Calculated properties

V3Cr3RhGa [#146], in the V3Mo3RhGa lattice / MS2 (remark: doubtful) / electronic DOS in a window of about ±0.2 eV centered on the Fermi energy: 0.695 states/eV per atom / spin polarisation of the electronic states near the Fermi level: -24.66 % / largest atomic spin magnetic moment: 2.230 Bohr magnetons
Pt2Cu3Ga [Pmm2] / r²SCAN / platinum 5d density of states at the Fermi energy per eV per platinum atom: 0.23 / copper 3d density of states at the Fermi energy per eV per copper atom: 0.10 / gallium 4s density of states at the Fermi energy per eV per gallium atom: 0.054 / gallium 4p density of states at the Fermi energy per eV per gallium atom: 0.25
Sc5P4S [#139] / PET-OMat-S (machine-learned potential) / Voigt–Reuss–Hill shear modulus: 60.52 GPa / VRH Young's modulus: 149.4 GPa / elastic constant C11: 169.3 GPa / elastic constant C12: 79.54 GPa / elastic constant C13: 32.25 GPa / elastic constant C33: 217.2 GPa
bismuth oxysulfide (Bi2O2S) [#164], +2% (0001) biaxial strain, out-of-plane dimension fixed / GGA-PBEsol / min. optical phonon freq. at Γ (imag. as negative): 63.84 cm-1
LaIrAs2 [#63] / r²SCAN / La 5d orbital occupancy per atom: 2.1 / EF-referenced center of mass of the occupied La 5d partial DOS: -3.12 eV / La 4f orbital occupancy per atom: 0.2 / EF-referenced center of mass of the occupied La 4f partial DOS: -1.72 eV / Ir 5d orbital occupancy per atom: 7.9 / EF-referenced center of mass of the occupied Ir 5d partial DOS: -3.29 eV
β-gallium oxide, Au_{Ga}, 4i site at (0.34, 0, 0.19), under the growth conditions most favorable for the defect / r2SCAN with HSE06 band edges / ΔHf (EF = E_VBM + Eg/2): 3.07 eV
Ti3Zn2Ga [#123], -1.5% isotropic strain within the (001) plane / HSE / min. optical phonon freq. at Γ (imag. as negative): 104.2 cm-1
Sr2ZnAs2 [#36], electrons in the conduction band / HSE06+SOC / thermoelectric power (TEP) at 900 K with doping of 1e+18 per cubic centimetre: -458 μV K⁻¹ / thermoelectric power (TEP) at 900 K with doping of 1e+19 per cubic centimetre: -274 μV K⁻¹ / thermoelectric power (TEP) at 900 K with doping of 1e+20 per cubic centimetre: -146 μV K⁻¹